Computed values

## In2CuAgS4(100) surface (#121), 5.6 Å thick layer
DFT (PBEsol) results
surface electron affinity χ: 4.82 eV

## Ba3Pd2As3 (Cmcm)
r²SCAN+rVV10 results
reflectivity at 450 nm: 36 %
reflectivity at 550 nm: 36 %
reflectivity at 633 nm: 37 %
reflectivity at 650 nm: 38 %

## WVB2 (#38)
r2SCAN meta-GGA results
total magnetic moment per atom: 0.00 μB/atom

## OsTa3(001) surface (#123)
DFT (PBEsol) results
γ_surf: 3.30 J/m²

## C7H7NS4W (#2)
r²SCAN+rVV10 shifted to the HSE06 gap results
calculated onset–gap separation (E_onset − E_gap): 0.09 eV
direct absorption onset at α = 10 μm⁻¹: 3.12 eV
coefficient of direct absorption for 589 nm light: 0.00 per μm
maximum theoretical PV efficiency for a 0.5-micrometer-thick absorber (direct absorption only): 14.1 %

## film of Mg(0001) on B6O(0001)
r²SCAN+rVV10 results
remark: this method failed a lab check: work of separation
interfacial work of separation: 2.48 J/m²

## SrCaRu (C2/m)
r²SCAN+rVV10 results
remark: metallic, and in good metals electrons carry most of the heat
bulk-to-shear modulus ratio: 2.02
vl: 3.46 km/s
transverse elastic wave velocity vt: 1.89 km/s
vm: 2.11 km/s
Debye temperature θD: 195 K
minimum phonon thermal conductivity: 0.39 W/m·K

## lithium azide (LiN3) (#12)
r2SCAN meta-GGA results
static relative permittivity: 9.2

## aluminum orthophosphate (AlPO4) (#62)
DD-r²SCANH results
calculated energy band gap: 10.72 eV
measured: AlPO4 (phase not stated): optical gap 8.1 eV

## Rh2CeGe2(100) surface (#139), 8.2 Å thick layer
HSE06 hybrid DFT results
electronic density of states near the Fermi level (within about 0.2 eV): 0.423 states/eV per atom
spin polarisation near the Fermi level: -2.37 %
maximum local spin moment: 1.020 μB

## Zn6CuV (#123)
r2SCAN meta-GGA results
principal component of the electric field gradient at the vanadium site: 1.24 ×10²¹ V/m²
EFG asymmetry parameter η at the V site: 0.97
absolute value of the nuclear quadrupole coupling constant of vanadium: 1.56 MHz
highest nuclear quadrupole resonance frequency of vanadium: 0.302 MHz
principal component of the electric field gradient at the copper site: 0.63 ×10²¹ V/m²
EFG asymmetry parameter η at the Cu site: 0.27

## FeMgCsF6 (#74)
r²SCAN+U results
largest local moment: 4.08 μB
saturation magnetization: 0.00 T
ferromagnetic stabilization energy relative to the lowest competing magnetic order: -32 meV per magnetic atom

## AlAgRhTi (#119)
HSE12s results
lowest zone-center optical phonon frequency (negative if imaginary): 102.3 cm⁻¹

## CaV0.5Al1.5O4 (#62), chemically disordered alloy
r²SCAN+U results
average V–O bond length: 2.02 angstrom
average Al–O bond length: 1.95 angstrom

## Be3SrO4 (#190), beryllium self-interstitial
r²SCAN with HSE06 band edges results
number of unpaired electrons in the +2 charge state: 0.00
number of unpaired electrons in the +1 charge state: 1
number of unpaired electrons in the 0 charge state: 0.00
number of unpaired electrons in the -1 charge state: 1

## Ca2AsI(10-14) deposited on SrTiO3(100)
r²SCAN+rVV10 with HSE06 band edges results
hole barrier from Ca2AsI into SrTiO3: 2.94 eV
electron barrier from SrTiO3 into Ca2AsI: 1.71 eV

## zinc cobaltite (ZnCo2O4) (#227)
vdW-DF2 results
enthalpy of formation: -1.52 eV per atom

## Al2TiMg (#123)
r2SCAN meta-GGA results
NN Mg–Al separation: 2.86 angstrom
NN Ti–Al separation: 2.86 angstrom

## rock-salt titanium monocarbide (#225)
r2SCAN meta-GGA results
enthalpy of formation: -0.98 eV per atom
measured: formation enthalpy -184.1 kJ/mol, or -0.95401 eV/atom (NaCl type, 298 K)

## film of LaZn(100) on Bi2TeO6(010)
r²SCAN+rVV10 results
closest atomic contact across the interface: 1.95 angstrom
interface dipole barrier: -1.55 eV

## VPt6Zn (P4/mmm)
r2SCAN meta-GGA results
largest on-site spin moment (sphere-integrated): 1.27 μB

## KS3 (P21/c)
r²SCAN+rVV10 results
modulus of rigidity (G): 7.5 GPa
E-modulus: 19.1 GPa
Poisson's ratio: 0.28
ρ: 2.11 g/cc
bulk modulus B: 14.2 GPa
elastic anisotropy (universal index): 1.3
measured: KS3 (phase not stated): density 2.21 g/cm³

## Ca4ZrN4 (P-1)
r2SCAN meta-GGA results
average atomic basin volume of calcium from Bader analysis: 13.7 Å3
average atomic basin volume of zirconium from Bader analysis: 13.6 Å3
average atomic basin volume of nitrogen from Bader analysis: 21.0 Å3

## BaLa5Hf12N18 (C2/m)
r2SCAN meta-GGA results
atomic volume: 13.5 Å3/atom

## AlLa(100) surface (#63), terminated by La over 2 Al
r2SCAN meta-GGA results
E_vac − EF: 2.28 eV

## dicalcium aluminosilicate (Ca2Al2SiO7) (#4)
r²SCAN+U, at the excited state's structure results
energy depth of the 5d state of trivalent cerium below the conduction-band edge: 0.99 eV

## B2Al2N3As (#25)
HSE06 hybrid DFT results
remark: without LO-TO splitting
highest-frequency Γ mode without LO–TO splitting: 955 cm⁻¹

## rubidium hexafluoronickelate(IV) (Rb2NiF6) (#225), for T = 300 K
r²SCAN+U results
Λ_median of heat-carrying phonons: 8.2 nm
median phonon group velocity (heat-carrying modes): 1.6 km/s
median phonon scattering time for heat-carrying modes: 4.8 ps

## CaCuSF (P4/nmm)
r2SCAN meta-GGA results
modulus of rigidity (G): 40.7 GPa
E-modulus: 105 GPa
Poisson's ratio: 0.29
ρ: 4.28 g/cc
bulk modulus B: 82.3 GPa
elastic anisotropy (universal index): 0.32

## HfTaCo2H6 (Amm2)
r2SCAN meta-GGA results
principal component of the electric field gradient at the hafnium site: 8.89 ×10²¹ V/m²
EFG asymmetry parameter η at the Hf site: 0.95
absolute value of the nuclear quadrupole coupling constant of hafnium: 725 MHz
highest nuclear quadrupole resonance frequency of hafnium: 140 MHz
principal component of the electric field gradient at the tantalum site: -3.65 ×10²¹ V/m²
EFG asymmetry parameter η at the Ta site: 0.26

## Ba2OAtF (#12)
r²SCAN+SOC results
electronic band gap at the r2SCAN+SOC level: 3.08 eV

## IrY6O12 (#148)
r2SCAN meta-GGA results
cohesive energy with SOC: 6.68 eV per atom